Calculated properties

ZnSrPF in P4/nmm; r2SCAN; ΔE_hull: 0.0 meV atom⁻¹; atomisation energy per atom: 4.00 eV/atom; mass per unit volume: 4.64 g/cm^3
PuIn₂KI₆ in R3; r2SCAN+rVV10; ΔE_hull: 61 meV atom⁻¹; atomisation energy per atom: 2.93 eV/atom; mass per unit volume: 4.66 g/cm^3; SOC-corrected formation energy: -1.039 eV/atom
In₂Bi₄S₉ in P3̄c1; r2SCAN+rVV10; ΔE_hull: 69 meV atom⁻¹; atomisation energy per atom: 3.37 eV/atom; mass per unit volume: 5.88 g/cm^3; SOC-corrected formation energy: -0.405 eV/atom
C18H13ClN2O2 in P-1; r2SCAN+rVV10; ΔE_hull: 179 meV atom⁻¹; atomisation energy per atom: 5.34 eV/atom; mass per unit volume: 1.56 g/cm^3
RhBiLa₂O₆ in P2₁/c; r2SCAN; ΔE_hull: 105 meV atom⁻¹; atomisation energy per atom: 5.62 eV/atom; mass per unit volume: 7.93 g/cm^3; SOC-corrected formation energy: -2.314 eV/atom
GaCs₃Se₃ in P2₁/c; r2SCAN+rVV10; ΔE_hull: 0.0 meV atom⁻¹; atomisation energy per atom: 3.24 eV/atom; mass per unit volume: 4.52 g/cm^3
PaZnBa₂S₅ in Cmc2₁; r2SCAN+rVV10; ΔE_hull: 14 meV atom⁻¹; atomisation energy per atom: 5.13 eV/atom; mass per unit volume: 5.14 g/cm^3; SOC-corrected formation energy: -1.976 eV/atom
Hg₄SrF₁₀ in I4/m; r2SCAN; ΔE_hull: 5 meV atom⁻¹; atomisation energy per atom: 2.96 eV/atom; mass per unit volume: 8.18 g/cm^3; SOC-corrected formation energy: -2.116 eV/atom
Cs₂Si₂S₅ in C2/c; r2SCAN+rVV10; ΔE_hull: 0.0 meV atom⁻¹; atomisation energy per atom: 4.16 eV/atom; mass per unit volume: 2.97 g/cm^3
NpTlNaBr₆ in P3̄1c; r2SCAN+U; ΔE_hull: 8 meV atom⁻¹; mass per unit volume: 4.65 g/cm^3
Np₂MnCs₂S₆ in C2/m; r2SCAN+rVV10; ΔE_hull: 21 meV atom⁻¹; atomisation energy per atom: 4.67 eV/atom; mass per unit volume: 4.99 g/cm^3; SOC-corrected formation energy: -1.641 eV/atom
C₄H₁₀ClF₂N in P2₁/c; r2SCAN+rVV10; ΔE_hull: 156 meV atom⁻¹; atomisation energy per atom: 3.97 eV/atom; mass per unit volume: 1.56 g/cm^3
hexagonal RbZnF3 in P63/mmc; r2SCAN; ΔE_hull: 0.0 meV atom⁻¹; atomisation energy per atom: 3.78 eV/atom; mass per unit volume: 4.79 g/cm^3
CoCsF₆ in C2/m; r2SCAN+U; ΔE_hull: 0.0 meV atom⁻¹; mass per unit volume: 3.68 g/cm^3
TlIBr₃ in P1̄; r2SCAN+rVV10; ΔE_hull: 81 meV atom⁻¹; atomisation energy per atom: 2.03 eV/atom; mass per unit volume: 5.63 g/cm^3; SOC-corrected formation energy: -0.350 eV/atom
Cs₂BrClF₈ in Immm; r2SCAN; ΔE_hull: 23 meV atom⁻¹; atomisation energy per atom: 2.57 eV/atom; mass per unit volume: 3.86 g/cm^3
(H3O)SO3Cl in Pnma; r2SCAN+rVV10; ΔE_hull: 0.0 meV atom⁻¹; atomisation energy per atom: 3.65 eV/atom; mass per unit volume: 2.06 g/cm^3
PuIn₃Br₆ in P2₁/c; r2SCAN+U; ΔE_hull: 12 meV atom⁻¹; mass per unit volume: 4.84 g/cm^3
FeAcTeO₆ in P3̄1c; r2SCAN+U; ΔE_hull: 0.0 meV atom⁻¹; mass per unit volume: 6.56 g/cm^3; SOC-corrected formation energy: -2.208 eV/atom
ZrCu₂TeSeS in C2/m; r2SCAN; ΔE_hull: 45 meV atom⁻¹; atomisation energy per atom: 4.38 eV/atom; mass per unit volume: 5.87 g/cm^3; SOC-corrected formation energy: -0.834 eV/atom
Pt₄SeS₃ in P4̄m2; r2SCAN; ΔE_hull: 14 meV atom⁻¹; atomisation energy per atom: 4.76 eV/atom; mass per unit volume: 10.24 g/cm^3; SOC-corrected formation energy: -0.463 eV/atom
NaLi2Sc3S6 in C2/m; r2SCAN; ΔE_hull: 10 meV atom⁻¹; atomisation energy per atom: 4.85 eV/atom; mass per unit volume: 2.69 g/cm^3
PuURa₂O₆ in Fm3̄m; r2SCAN+U; ΔE_hull: 0.0 meV atom⁻¹; mass per unit volume: 9.56 g/cm^3
C₂H₁₀Cr₂N₂O₇ in C2/c; r2SCAN+U+rVV10; ΔE_hull: 317 meV atom⁻¹; mass per unit volume: 2.27 g/cm^3
Cs2Co3(N3)8 in P21/c; r2SCAN; ΔE_hull: 349 meV atom⁻¹; atomisation energy per atom: 4.21 eV/atom; mass per unit volume: 2.83 g/cm^3
Na4NiPoO6 in P-1; r2SCAN+U; ΔE_hull: 0.0 meV atom⁻¹; mass per unit volume: 5.28 g/cm^3; SOC-corrected formation energy: -1.480 eV/atom
CuLiKBr₃ in C2/m; r2SCAN+rVV10; ΔE_hull: 96 meV atom⁻¹; atomisation energy per atom: 3.11 eV/atom; mass per unit volume: 3.40 g/cm^3
BiPmNa₂S₄ in P2/m; r2SCAN (remark: 4f levels left out); ΔE_hull: 0.0 meV atom⁻¹; mass per unit volume: 4.57 g/cm^3; SOC-corrected formation energy: -1.449 eV/atom
Rb₃Cs₂H₅ in C2/m; r2SCAN+rVV10; ΔE_hull: 27 meV atom⁻¹; atomisation energy per atom: 1.83 eV/atom; mass per unit volume: 3.07 g/cm^3
ZnCaSrAs₂ in Cmc2₁; r2SCAN+rVV10; ΔE_hull: 0.0 meV atom⁻¹; atomisation energy per atom: 3.58 eV/atom; mass per unit volume: 4.61 g/cm^3
C₁₀H₈N₆O₇ in P1̄; r2SCAN+rVV10; ΔE_hull: 488 meV atom⁻¹; atomisation energy per atom: 4.83 eV/atom; mass per unit volume: 1.79 g/cm^3
Ca4DyO(BO3)3 in Cm; r2SCAN (remark: 4f levels left out); ΔE_hull: 3 meV atom⁻¹; mass per unit volume: 3.85 g/cm^3